DFT results

ilmenite cadmium metatitanate (#148), gap: HSE06 by the Bethe-Salpeter equation (on r²SCAN's bands) -> BSE-calculated electron–hole binding energy of the lowest-lying spin-singlet exciton 0.583 eV, splitting between the lowest singlet and the lowest bright exciton 0.000 meV, total oscillator strength f_tot of the first bright exciton 0.19 per nm³, f_osc (first bright exciton, optimal polarization) 0.3 per nm³, exciton singlet–triplet splitting 110.0 meV
K2SiF6 (P-3m1) by the Bethe-Salpeter equation (on r²SCAN's bands) -> BSE-calculated electron–hole binding energy of the lowest-lying spin-singlet exciton 1.863 eV, splitting between the lowest singlet and the lowest bright exciton 545 meV, total oscillator strength f_tot of the first bright exciton 3.17 per nm³, f_osc (first bright exciton, optimal polarization) 9.5 per nm³, exciton singlet–triplet splitting 259.4 meV
fergusonite lutetium orthoniobate (#15), gap: HSE06 by the Bethe-Salpeter equation (on r²SCAN's bands) -> BSE-calculated electron–hole binding energy of the lowest-lying spin-singlet exciton 1.014 eV, splitting between the lowest singlet and the lowest bright exciton 485 meV, total oscillator strength f_tot of the first bright exciton 0.25 per nm³, f_osc (first bright exciton, optimal polarization) 0.8 per nm³, exciton singlet–triplet splitting 140.4 meV
CsCaHF2 (P4/mmm) by the Bethe-Salpeter equation (on r²SCAN's bands) -> BSE-calculated electron–hole binding energy of the lowest-lying spin-singlet exciton 1.291 eV, splitting between the lowest singlet and the lowest bright exciton 0.000 meV, offset above S1 of the lowest singlet exciton that is not optically dark 0.000 meV, total oscillator strength f_tot of the first bright exciton 5.80 per nm³, f_osc (first bright exciton, optimal polarization) 8.7 per nm³, exciton singlet–triplet splitting 634.4 meV
GaSnO₄B (#1) by the Bethe-Salpeter equation (on r²SCAN's bands) -> BSE-calculated electron–hole binding energy of the lowest-lying spin-singlet exciton 0.619 eV, splitting between the lowest singlet and the lowest bright exciton 0.000 meV, offset above S1 of the lowest singlet exciton that is not optically dark 0.000 meV, total oscillator strength f_tot of the first bright exciton 1.10 per nm³, f_osc (first bright exciton, optimal polarization) 3.3 per nm³, exciton singlet–triplet splitting 820.8 meV
ScOBr (Pmmn) by the Bethe-Salpeter equation (on r²SCAN's bands) -> BSE-calculated electron–hole binding energy of the lowest-lying spin-singlet exciton 0.730 eV, splitting between the lowest singlet and the lowest bright exciton 4 meV, offset above S1 of the lowest singlet exciton that is not optically dark 4 meV, total oscillator strength f_tot of the first bright exciton 2.45 per nm³, f_osc (first bright exciton, optimal polarization) 7.3 per nm³, exciton singlet–triplet splitting 95.1 meV
(C₄H₅O₂N₃)(NH₃) (#1) by the Bethe-Salpeter equation (on r²SCAN's bands) -> BSE-calculated electron–hole binding energy of the lowest-lying spin-singlet exciton 1.166 eV, splitting between the lowest singlet and the lowest bright exciton 0.000 meV, exciton singlet–triplet splitting 1852.5 meV
calcium fluoride hydride (CaHF) (#129), gap: HSE06 by the Bethe-Salpeter equation (on r²SCAN's bands) -> BSE-calculated electron–hole binding energy of the lowest-lying spin-singlet exciton 0.850 eV, splitting between the lowest singlet and the lowest bright exciton 680 meV, offset above S1 of the lowest singlet exciton that is not optically dark 680 meV, exciton singlet–triplet splitting 186.7 meV
ZnLi₂O₂ (#137) by the Bethe-Salpeter equation (on r²SCAN's bands) -> BSE-calculated electron–hole binding energy of the lowest-lying spin-singlet exciton 0.496 eV, splitting between the lowest singlet and the lowest bright exciton 0.000 meV, total oscillator strength f_tot of the first bright exciton 2.47 per nm³, f_osc (first bright exciton, optimal polarization) 3.7 per nm³, exciton singlet–triplet splitting 104.8 meV
InScCs₂I₆ (#164) by the Bethe-Salpeter equation (on r²SCAN's bands) -> BSE-calculated electron–hole binding energy of the lowest-lying spin-singlet exciton 0.910 eV, splitting between the lowest singlet and the lowest bright exciton 116 meV, total oscillator strength f_tot of the first bright exciton 0.14 per nm³, f_osc (first bright exciton, optimal polarization) 0.4 per nm³, exciton singlet–triplet splitting 50.3 meV
zabuyelite (dilithium carbonate) by the Bethe-Salpeter equation (on r²SCAN's bands) -> BSE-calculated electron–hole binding energy of the lowest-lying spin-singlet exciton 3.581 eV, exciton singlet–triplet splitting 289.3 meV
Na₉H₄F₅ (#10) by the Bethe-Salpeter equation (on r²SCAN's bands) -> BSE-calculated electron–hole binding energy of the lowest-lying spin-singlet exciton 1.255 eV, splitting between the lowest singlet and the lowest bright exciton 187 meV, offset above S1 of the lowest singlet exciton that is not optically dark 187 meV, total oscillator strength f_tot of the first bright exciton 5.67 per nm³, f_osc (first bright exciton, optimal polarization) 17.0 per nm³, exciton singlet–triplet splitting 488.7 meV
ZnNH₃I (#12) by the Bethe-Salpeter equation (on r²SCAN's bands) -> BSE-calculated electron–hole binding energy of the lowest-lying spin-singlet exciton 0.435 eV, splitting between the lowest singlet and the lowest bright exciton 0.000 meV, exciton singlet–triplet splitting 564.1 meV
orthorhombic perovskite rubidium niobate by the Bethe-Salpeter equation (on r²SCAN's bands) -> BSE-calculated electron–hole binding energy of the lowest-lying spin-singlet exciton 0.448 eV, splitting between the lowest singlet and the lowest bright exciton 0.000 meV, offset above S1 of the lowest singlet exciton that is not optically dark 0.000 meV, total oscillator strength f_tot of the first bright exciton 2.58 per nm³, f_osc (first bright exciton, optimal polarization) 7.7 per nm³, exciton singlet–triplet splitting 229.4 meV
NbSr₂N₃ (#15) by the Bethe-Salpeter equation (on r²SCAN's bands) -> BSE-calculated electron–hole binding energy of the lowest-lying spin-singlet exciton 0.461 eV, splitting between the lowest singlet and the lowest bright exciton 36 meV, offset above S1 of the lowest singlet exciton that is not optically dark 36 meV, total oscillator strength f_tot of the first bright exciton 0.54 per nm³, f_osc (first bright exciton, optimal polarization) 1.6 per nm³, exciton singlet–triplet splitting 56.5 meV
YSCl (#59) by the Bethe-Salpeter equation (on r²SCAN's bands) -> BSE-calculated electron–hole binding energy of the lowest-lying spin-singlet exciton 0.399 eV, exciton singlet–triplet splitting 101.4 meV
SeO2 (P42/mbc) by the Bethe-Salpeter equation (on r²SCAN's bands) -> BSE-calculated electron–hole binding energy of the lowest-lying spin-singlet exciton 1.109 eV, splitting between the lowest singlet and the lowest bright exciton 19 meV, offset above S1 of the lowest singlet exciton that is not optically dark 19 meV, total oscillator strength f_tot of the first bright exciton 3.64 per nm³, f_osc (first bright exciton, optimal polarization) 10.9 per nm³, exciton singlet–triplet splitting 565.4 meV
NH₄VO₃ (#57) by the Bethe-Salpeter equation (on r²SCAN's bands) -> BSE-calculated electron–hole binding energy of the lowest-lying spin-singlet exciton 2.070 eV, splitting between the lowest singlet and the lowest bright exciton 0.000 meV, offset above S1 of the lowest singlet exciton that is not optically dark 0.000 meV, total oscillator strength f_tot of the first bright exciton 0.11 per nm³, f_osc (first bright exciton, optimal polarization) 0.3 per nm³, exciton singlet–triplet splitting 336.3 meV
Ba₂KSe₂Cl (#156) by the Bethe-Salpeter equation (on r²SCAN's bands) -> BSE-calculated electron–hole binding energy of the lowest-lying spin-singlet exciton 0.481 eV, splitting between the lowest singlet and the lowest bright exciton 3 meV, total oscillator strength f_tot of the first bright exciton 0.27 per nm³, exciton singlet–triplet splitting 53.7 meV
CaRbHF₂ (#123) by the Bethe-Salpeter equation (on r²SCAN's bands) -> BSE-calculated electron–hole binding energy of the lowest-lying spin-singlet exciton 1.789 eV, splitting between the lowest singlet and the lowest bright exciton 0.000 meV, offset above S1 of the lowest singlet exciton that is not optically dark 0.000 meV, total oscillator strength f_tot of the first bright exciton 5.42 per nm³, f_osc (first bright exciton, optimal polarization) 8.1 per nm³, exciton singlet–triplet splitting 756.4 meV
K2Mg2H3F3 (R-3m) by the Bethe-Salpeter equation (on r²SCAN's bands) -> BSE-calculated electron–hole binding energy of the lowest-lying spin-singlet exciton 1.046 eV, splitting between the lowest singlet and the lowest bright exciton 0.000 meV, total oscillator strength f_tot of the first bright exciton 10.74 per nm³, f_osc (first bright exciton, optimal polarization) 16.1 per nm³, exciton singlet–triplet splitting 590.4 meV
Si₃O₄F₄ (#122) by the Bethe-Salpeter equation (on r²SCAN's bands) -> BSE-calculated electron–hole binding energy of the lowest-lying spin-singlet exciton 3.358 eV, splitting between the lowest singlet and the lowest bright exciton 1599 meV, offset above S1 of the lowest singlet exciton that is not optically dark 433 meV, total oscillator strength f_tot of the first bright exciton 0.22 per nm³, f_osc (first bright exciton, optimal polarization) 0.3 per nm³, exciton singlet–triplet splitting 293.7 meV
cadmium dihydroxide (Cd(OH)₂) (#43) by the Bethe-Salpeter equation (on r²SCAN's bands) -> BSE-calculated electron–hole binding energy of the lowest-lying spin-singlet exciton 0.581 eV, splitting between the lowest singlet and the lowest bright exciton 0.000 meV, total oscillator strength f_tot of the first bright exciton 0.31 per nm³, f_osc (first bright exciton, optimal polarization) 0.9 per nm³, exciton singlet–triplet splitting 100.1 meV
InLi₃Br₆ (#12) by the Bethe-Salpeter equation (on r²SCAN's bands) -> BSE-calculated electron–hole binding energy of the lowest-lying spin-singlet exciton 0.968 eV, splitting between the lowest singlet and the lowest bright exciton 80 meV, offset above S1 of the lowest singlet exciton that is not optically dark 80 meV, total oscillator strength f_tot of the first bright exciton 0.29 per nm³, f_osc (first bright exciton, optimal polarization) 0.9 per nm³, exciton singlet–triplet splitting 235.4 meV